Crystal & Space group & Theory & Result \\
\hline
Zr3Co2Au3 & P-62m & r²SCAN & N_4d(E$_{F}$) of Zr in states/(eV·Zr atom) 0.80; N_3d(E$_{F}$) of Co in states/(eV·Co atom) 0.35; N_5d(E$_{F}$) of Au in states/(eV·Au atom) 0.14 \\
ErAlGe & Cmcm & r²SCAN & N_5d(E$_{F}$) of Er in states/(eV·Er atom) 0.35; N_3p(E$_{F}$) of Al in states/(eV·Al atom) 0.087; N_4s(E$_{F}$) of Ge in states/(eV·Ge atom) 0.017; N_4p(E$_{F}$) of Ge in states/(eV·Ge atom) 0.21 \\
Sr$_{2}$AuSn & P4/mmm & r²SCAN & N_4d(E$_{F}$) of Sr in states/(eV·Sr atom) 0.42; N_5d(E$_{F}$) of Au in states/(eV·Au atom) 0.023; N_5s(E$_{F}$) of Sn in states/(eV·Sn atom) 0.035; N_5p(E$_{F}$) of Sn in states/(eV·Sn atom) 0.44 \\
Ca$_{2}$NiN$_{2}$ & C2/m & r²SCAN & N_3d(E$_{F}$) of Ca in states/(eV·Ca atom) 0.025; N_3d(E$_{F}$) of Ni in states/(eV·Ni atom) 0.14; N_2p(E$_{F}$) of N in states/(eV·N atom) 0.072 \\
Sc$_{3}$Al$_{2}$B$_{2}$ & Cmmm & r²SCAN & N_3d(E$_{F}$) of Sc in states/(eV·Sc atom) 0.49; N_3p(E$_{F}$) of Al in states/(eV·Al atom) 0.13; N_2p(E$_{F}$) of B in states/(eV·B atom) 0.12 \\
Ti$_{6}$Ni$_{7}$Zn$_{16}$ & Fm$\bar{3}$m & r²SCAN & N_3d(E$_{F}$) of Ti in states/(eV·Ti atom) 1.22; N_3d(E$_{F}$) of Ni in states/(eV·Ni atom) 0.55; N_3d(E$_{F}$) of Zn in states/(eV·Zn atom) 0.014 \\
Y$_{2}$Ni$_{4}$PtGe$_{3}$ & P$\bar{4}$m2 & r²SCAN & N_4d(E$_{F}$) of Y in states/(eV·Y atom) 0.60; N_3d(E$_{F}$) of Ni in states/(eV·Ni atom) 0.72; N_5d(E$_{F}$) of Pt in states/(eV·Pt atom) 0.50; N_4s(E$_{F}$) of Ge in states/(eV·Ge atom) 0.044; N_4p(E$_{F}$) of Ge in states/(eV·Ge atom) 0.45 \\
CuInZrTe$_{2}$Se & Cmcm & r2SCAN+rVV10 & N_3d(E$_{F}$) of Cu in states/(eV·Cu atom) 0.003; N_5s(E$_{F}$) of In in states/(eV·In atom) 0.005; N_5p(E$_{F}$) of In in states/(eV·In atom) 0.001; N_4d(E$_{F}$) of Zr in states/(eV·Zr atom) 0.028; N_5s(E$_{F}$) of Te in states/(eV·Te atom) 0.00; N_5p(E$_{F}$) of Te in states/(eV·Te atom) 0.005 \\
Hf$_{3}$Pd$_{2}$Ga$_{4}$ & C2/m & r²SCAN & N_5d(E$_{F}$) of Hf in states/(eV·Hf atom) 1.12; N_4d(E$_{F}$) of Pd in states/(eV·Pd atom) 0.42; N_4s(E$_{F}$) of Ga in states/(eV·Ga atom) 0.028; N_4p(E$_{F}$) of Ga in states/(eV·Ga atom) 0.27 \\
Zr5VAu2 & P-4m2 & r²SCAN & N_4d(E$_{F}$) of Zr in states/(eV·Zr atom) 0.61; N_3d(E$_{F}$) of V in states/(eV·V atom) 0.73; N_5d(E$_{F}$) of Au in states/(eV·Au atom) 0.087 \\
AgSe & Cmcm & r2SCAN+rVV10 & N_4d(E$_{F}$) of Ag in states/(eV·Ag atom) 0.15; N_4p(E$_{F}$) of Se in states/(eV·Se atom) 0.48 \\
AgTeCl & C2/m & r2SCAN+rVV10 & N_4d(E$_{F}$) of Ag in states/(eV·Ag atom) 0.18; N_5s(E$_{F}$) of Te in states/(eV·Te atom) 0.006; N_5p(E$_{F}$) of Te in states/(eV·Te atom) 0.65; N_3p(E$_{F}$) of Cl in states/(eV·Cl atom) 0.15 \\
Sc2Mg2PdPt2Zn & P-4m2 & r²SCAN & N_3d(E$_{F}$) of Sc in states/(eV·Sc atom) 0.84; N_4d(E$_{F}$) of Pd in states/(eV·Pd atom) 0.19; N_5d(E$_{F}$) of Pt in states/(eV·Pt atom) 0.21; N_3d(E$_{F}$) of Zn in states/(eV·Zn atom) 0.010 \\
ScIrIn$_{2}$ & Cmcm & r²SCAN & N_3d(E$_{F}$) of Sc in states/(eV·Sc atom) 0.61; N_5d(E$_{F}$) of Ir in states/(eV·Ir atom) 0.36; N_5s(E$_{F}$) of In in states/(eV·In atom) 0.042; N_5p(E$_{F}$) of In in states/(eV·In atom) 0.35 \\
NiTeSe & P3m1 & r2SCAN+rVV10 & N_3d(E$_{F}$) of Ni in states/(eV·Ni atom) 0.46; N_5s(E$_{F}$) of Te in states/(eV·Te atom) 0.020; N_5p(E$_{F}$) of Te in states/(eV·Te atom) 0.39; N_4p(E$_{F}$) of Se in states/(eV·Se atom) 0.30 \\
BaMnRuAs$_{2}$ & I$\bar{4}$m2 & r²SCAN & N_5d(E$_{F}$) of Ba in states/(eV·Ba atom) 0.36; N_3d(E$_{F}$) of Mn in states/(eV·Mn atom) 0.45; N_4d(E$_{F}$) of Ru in states/(eV·Ru atom) 0.90; N_4s(E$_{F}$) of As in states/(eV·As atom) 0.023; N_4p(E$_{F}$) of As in states/(eV·As atom) 0.27 \\
Sc3Ni3Zn & Cmcm & r²SCAN & N_3d(E$_{F}$) of Sc in states/(eV·Sc atom) 0.67; N_3d(E$_{F}$) of Ni in states/(eV·Ni atom) 0.27; N_3d(E$_{F}$) of Zn in states/(eV·Zn atom) 0.011 \\
Sr$_{2}$Pt$_{6}$SiP & R$\bar{3}$m & r²SCAN & N_4d(E$_{F}$) of Sr in states/(eV·Sr atom) 0.23; N_5d(E$_{F}$) of Pt in states/(eV·Pt atom) 0.25; N_3p(E$_{F}$) of Si in states/(eV·Si atom) 0.36; N_3p(E$_{F}$) of P in states/(eV·P atom) 0.14 \\
Ca$_{2}$Ir$_{2}$Pt & Immm & r²SCAN & N_3d(E$_{F}$) of Ca in states/(eV·Ca atom) 0.11; N_5d(E$_{F}$) of Ir in states/(eV·Ir atom) 0.53; N_5d(E$_{F}$) of Pt in states/(eV·Pt atom) 0.22 \\
CaAu$_{3}$ & Pmmn & r²SCAN & N_3d(E$_{F}$) of Ca in states/(eV·Ca atom) 0.30; N_5d(E$_{F}$) of Au in states/(eV·Au atom) 0.072 \\
β-Ti$_{2}$Se & - & r²SCAN & N_3d(E$_{F}$) of Ti in states/(eV·Ti atom) 0.97; N_4p(E$_{F}$) of Se in states/(eV·Se atom) 0.044 \\
MgMn6As4 & P-6m2 & r²SCAN & N_3d(E$_{F}$) of Mn in states/(eV·Mn atom) 0.62; N_4s(E$_{F}$) of As in states/(eV·As atom) 0.015; N_4p(E$_{F}$) of As in states/(eV·As atom) 0.19 \\
SrCa2Pd9 & R-3m & r²SCAN & N_4d(E$_{F}$) of Sr in states/(eV·Sr atom) 0.19; N_3d(E$_{F}$) of Ca in states/(eV·Ca atom) 0.099; N_4d(E$_{F}$) of Pd in states/(eV·Pd atom) 0.86 \\
Ba$_{4}$IrPt & C2/c & r2SCAN+rVV10 & N_5d(E$_{F}$) of Ba in states/(eV·Ba atom) 0.64; N_5d(E$_{F}$) of Ir in states/(eV·Ir atom) 0.17; N_5d(E$_{F}$) of Pt in states/(eV·Pt atom) 0.054 \\
HoPtSn & P$\bar{6}$2m & r²SCAN & N_5d(E$_{F}$) of Ho in states/(eV·Ho atom) 0.35; N_5d(E$_{F}$) of Pt in states/(eV·Pt atom) 0.14; N_5s(E$_{F}$) of Sn in states/(eV·Sn atom) 0.026; N_5p(E$_{F}$) of Sn in states/(eV·Sn atom) 0.17 \\
ordered Ba$_{0.2}$Sr$_{0.8}$Zn & P4/mmm & r²SCAN & N_5d(E$_{F}$) of Ba in states/(eV·Ba atom) 0.84; N_4d(E$_{F}$) of Sr in states/(eV·Sr atom) 0.76; N_3d(E$_{F}$) of Zn in states/(eV·Zn atom) 0.005 \\
Ni$_{2}$VTeSe$_{2}$ & P2$_{1}$/m & r2SCAN+rVV10 & N_3d(E$_{F}$) of Ni in states/(eV·Ni atom) 0.59; N_3d(E$_{F}$) of V in states/(eV·V atom) 0.52; N_5s(E$_{F}$) of Te in states/(eV·Te atom) 0.008; N_5p(E$_{F}$) of Te in states/(eV·Te atom) 0.41; N_4p(E$_{F}$) of Se in states/(eV·Se atom) 0.23 \\
LaPdAuSn & P6$_{3}$mc & r²SCAN & N_5d(E$_{F}$) of La in states/(eV·La atom) 1.01; N_4f(E$_{F}$) of La in states/(eV·La atom) 0.10; N_4d(E$_{F}$) of Pd in states/(eV·Pd atom) 0.40; N_5d(E$_{F}$) of Au in states/(eV·Au atom) 0.17; N_5s(E$_{F}$) of Sn in states/(eV·Sn atom) 0.042; N_5p(E$_{F}$) of Sn in states/(eV·Sn atom) 1.12 \\
LaRuGe$_{2}$Si & I4mm & r²SCAN & N_5d(E$_{F}$) of La in states/(eV·La atom) 0.26; N_4f(E$_{F}$) of La in states/(eV·La atom) 0.098; N_4d(E$_{F}$) of Ru in states/(eV·Ru atom) 0.61; N_4s(E$_{F}$) of Ge in states/(eV·Ge atom) 0.050; N_4p(E$_{F}$) of Ge in states/(eV·Ge atom) 0.16; N_3p(E$_{F}$) of Si in states/(eV·Si atom) 0.32 \\
Ce2CoRu & Pmmn & r²SCAN & N_5d(E$_{F}$) of Ce in states/(eV·Ce atom) 0.63; N_4f(E$_{F}$) of Ce in states/(eV·Ce atom) 0.76; N_3d(E$_{F}$) of Co in states/(eV·Co atom) 0.29; N_4d(E$_{F}$) of Ru in states/(eV·Ru atom) 0.18 \\
La$_{3}$IrGa$_{3}$Ge$_{2}$ & P$\bar{6}$2m & r²SCAN & N_4p(E$_{F}$) of Ge in states/(eV·Ge atom) 0.093 \\
YPtAl$_{4}$ & Cmcm & r²SCAN & N_4d(E$_{F}$) of Y in states/(eV·Y atom) 0.55; N_5d(E$_{F}$) of Pt in states/(eV·Pt atom) 0.14; N_3p(E$_{F}$) of Al in states/(eV·Al atom) 0.22 \\